First-principles data

r²SCAN predicts that Sc2Pt4ZnSi3 (space group P-4m2) has a width of hyperbolic range of 0.00 eV and a mean interband ε2 from 800 to 2500 nm of 32.
r²SCAN predicts that hexagonal InGa₂ (space group P6₃/mmc, No. 194) has a width of hyperbolic range of 0.00 eV and a mean interband ε2 from 800 to 2500 nm of 99.
r²SCAN gives monoclinic Ca₄Cu₂Al₃ (space group C2/m, No. 12) a width of hyperbolic range of 0.00 eV and a mean interband ε2 from 800 to 2500 nm of 36.
r²SCAN predicts that tetragonal CaNi₄AsP₂ (space group P4/mmm, No. 123) has a width of hyperbolic range of 0.00 eV and a mean interband ε2 from 800 to 2500 nm of 24.
r²SCAN predicts that RaTl3 (space group P63/mmc) has a width of hyperbolic range of 0.00 eV and a mean interband ε2 from 800 to 2500 nm of 33.
r²SCAN predicts that orthorhombic Sc₂AsSe (space group Pmmn, No. 59) has a width of hyperbolic range of 0.00 eV and a mean interband ε2 from 800 to 2500 nm of 6.8.
r²SCAN predicts that orthorhombic Ba₃AgTl₂ (space group Cmmm, No. 65) has a width of hyperbolic range of 0.00 eV and a mean interband ε2 from 800 to 2500 nm of 33.
r²SCAN predicts that monoclinic Ba₂Rh₂Sn (space group C2/c, No. 15) has a width of hyperbolic range of 0.00 eV and a mean interband ε2 from 800 to 2500 nm of 24.
r²SCAN predicts that orthorhombic Nb₁₄RuPd (space group Cmmm, No. 65) has a width of hyperbolic range of 0.00 eV and a mean interband ε2 from 800 to 2500 nm of 63.
r²SCAN gives orthorhombic MgPd₂In₃ (space group Cmcm, No. 63) a width of hyperbolic range of 0.00 eV and a mean interband ε2 from 800 to 2500 nm of 48.
r²SCAN predicts that La3Pt8Ga3 (space group C2/m) has a width of hyperbolic range of 0.00 eV and a mean interband ε2 from 800 to 2500 nm of 44.
r²SCAN predicts that orthorhombic scandium digermanide (ScGe₂) (space group Cmcm, No. 63) has a width of hyperbolic range of 0.00 eV and a mean interband ε2 from 800 to 2500 nm of 37.
r²SCAN gives monoclinic Ca₄Pd₃Ag₂ (space group C2/m, No. 12) a width of hyperbolic range of 0.00 eV and a mean interband ε2 from 800 to 2500 nm of 27.
r²SCAN gives trigonal Ni₂RhZn₆ (space group P-3m1, No. 164) a width of hyperbolic range of 0.00 eV and a mean interband ε2 from 800 to 2500 nm of 35.
r²SCAN gives hexagonal V₄FeGaC₂ (space group P-6m2, No. 187) a width of hyperbolic range of 0.00 eV and a mean interband ε2 from 800 to 2500 nm of 40.
r²SCAN gives tetragonal MoNiRu₂ (space group P4/mmm, No. 123) a width of hyperbolic range of 0.00 eV and a mean interband ε2 from 800 to 2500 nm of 79.
r2SCAN+rVV10 gives AgAuSb4 (space group P2/m) a width of hyperbolic range of 0.00 eV and a mean interband ε2 from 800 to 2500 nm of 59.
r²SCAN predicts that orthorhombic Ba₄Zn₃Ga (space group Pmm2, No. 25) has a width of hyperbolic range of 0.00 eV and a mean interband ε2 from 800 to 2500 nm of 25.
r²SCAN gives trigonal CaYPd₂Ga₂ (space group P-3m1, No. 164) a width of hyperbolic range of 0.00 eV and a mean interband ε2 from 800 to 2500 nm of 27.
r²SCAN gives tetragonal V₂Ni₉Zn (space group P4/mmm, No. 123) a width of hyperbolic range of 0.00 eV and a mean interband ε2 from 800 to 2500 nm of 64.
r2SCAN+rVV10 predicts that SrAgSb2 (space group P4/nmm) has a width of hyperbolic range of 0.20 eV and a mean interband ε2 from 800 to 2500 nm of 22.
r²SCAN gives Sc3Se2S2 (space group C2/m) a width of hyperbolic range of 0.00 eV and a mean interband ε2 from 800 to 2500 nm of 3.4.
r²SCAN gives YAl4 (space group Imma) a width of hyperbolic range of 0.00 eV and a mean interband ε2 from 800 to 2500 nm of 54.
r2SCAN+rVV10 gives tetragonal Ca₃BiTe₄ (space group I4/mmm, No. 139) a width of hyperbolic range of 1.63 eV and a mean interband ε2 from 800 to 2500 nm of 0.15.
r²SCAN gives orthorhombic BaSr₂In (space group Immm, No. 71) a width of hyperbolic range of 0.00 eV and a mean interband ε2 from 800 to 2500 nm of 23.
r²SCAN gives Zr6Rh5Cu (space group Immm) a width of hyperbolic range of 0.00 eV and a mean interband ε2 from 800 to 2500 nm of 37.
r²SCAN predicts that Dy6Ni2Ga (space group Immm) has a width of hyperbolic range of 0.00 eV and a mean interband ε2 from 800 to 2500 nm of 40.
r²SCAN gives Ta6Nb5Au (space group Immm) a width of hyperbolic range of 0.00 eV and a mean interband ε2 from 800 to 2500 nm of 66.
r²SCAN predicts that hexagonal Sr₂LaPd₉ (space group P6₃/mmc, No. 194) has a width of hyperbolic range of 0.00 eV and a mean interband ε2 from 800 to 2500 nm of 32.
r²SCAN predicts that orthorhombic CaPtZn (space group Cmcm, No. 63) has a width of hyperbolic range of 0.00 eV and a mean interband ε2 from 800 to 2500 nm of 34.
r²SCAN gives tetragonal Pt₇ZnBi₂P₂ (space group I4/mmm, No. 139) a width of hyperbolic range of 0.00 eV and a mean interband ε2 from 800 to 2500 nm of 45.
r²SCAN gives MgZrAu (space group P-62m) a width of hyperbolic range of 0.00 eV and a mean interband ε2 from 800 to 2500 nm of 37.